Computed values

Calculations on the (10-10) surface of Ca5P3F (P63/mcm) (ending in P over Ca) with r²SCAN yield a vertical relaxation of surface phosphorus (negative towards the centre of the slab) of -0.05 angstrom.
Calculations on the (0001) trigonal BaMg2P2 surface (P-3m1, no. 164) (terminated by a half layer of Ba over P) with r2SCAN+rVV10 (remark: The ionisation energy lies outside the usual range, so it may be wrong) yield a vertical relaxation of surface barium (negative towards the centre of the slab) of -0.42 angstrom.
With r²SCAN, we obtain for the (101) tetragonal Mg7Zr surface (I4/mmm, no. 139) (terminated by a half layer of Mg over Mg, Mg, Mg and Zr) a vertical relaxation of surface magnesium (negative towards the centre of the slab) of -0.22 angstrom.
Calculations on the (001) monoclinic PdGeSe4 surface (P2/m, no. 10) (terminated by 2 Se over PdGe) with r2SCAN+rVV10 yield a vertical relaxation of surface selenium (negative towards the centre of the slab) of 0.04 angstrom.
With r²SCAN, we obtain for the (001) surface of Tb2Ti2O5S2 (I4/mmm) (ending in S over Tb) a vertical relaxation of surface sulfur (negative towards the centre of the slab) of 0.04 angstrom.
With r²SCAN, we obtain for the (110) triclinic Ge2O3F2 surface (P-1, no. 2) (terminated by O over F (out of GeF), a half layer of F, Ge (out of GeF), Ge, O and O) a vertical relaxation of surface oxygen (negative towards the centre of the slab) of -1.18 angstrom.
Calculations on the (10-1) surface of Cu2MoO5 (C2/m) (ending in O over O) with r²SCAN yield a vertical relaxation of surface oxygen (negative towards the centre of the slab) of 0.02 angstrom.
With r²SCAN, we obtain for the (010) surface of PdScF6 (P-1) (ending in F over 2 F) a vertical relaxation of surface fluorine (negative towards the centre of the slab) of -0.16 angstrom.
Calculations on the (001) surface of IrP2 (P21/c) (ending in P over P and Ir) with r²SCAN yield a vertical relaxation of surface phosphorus (negative towards the centre of the slab) of -0.30 angstrom.
With r²SCAN, we obtain for the (110) surface of TaNb5 (Cmmm) (ending in half a plane of Nb over Nb, Nb and Ta) a vertical relaxation of surface niobium (negative towards the centre of the slab) of -0.42 angstrom.
Calculations on the (100) monoclinic Ba2P7Cl surface (P21/m, no. 11) (terminated by Cl over Ba and 2 P) with r2SCAN+rVV10 yield a vertical relaxation of surface chlorine (negative towards the centre of the slab) of -0.24 angstrom.
Calculations on the (111) orthorhombic Na2CdCl4 surface (Pbam, no. 55) (terminated by Cl over Cl and Na) with r²SCAN yield a vertical relaxation of surface chlorine (negative towards the centre of the slab) of 0.05 angstrom.
Calculations on the (100) orthorhombic PrCo2In surface (Pmma, no. 51) (terminated by a half layer of Co over PrCoIn) with r²SCAN yield a vertical relaxation of surface cobalt (negative towards the centre of the slab) of -0.42 angstrom.
With r2SCAN+rVV10, we obtain for the (011) surface of CrH16C8O2Br2 (P-1) (ending in H over 2 H, C, HC (out of H2C), HC, half a plane of H, C, H, O, H (out of H2C) and Br) a vertical relaxation of surface hydrogen (negative towards the centre of the slab) of -0.01 angstrom.
With r²SCAN, we obtain for the (100) 6H-perovskite Ba3CaSb2O9 surface (terminated by a half layer of O over a half layer of O and O) a vertical relaxation of surface oxygen (negative towards the centre of the slab) of -0.37 angstrom.
With r2SCAN+rVV10, we obtain for the (210) NaCl-type HgTe surface (terminated by a half layer of HgTe over HgTe) a vertical relaxation of surface tellurium (negative towards the centre of the slab) of 0.00 angstrom and a vertical relaxation of surface mercury (negative towards the centre of the slab) of -0.21 angstrom.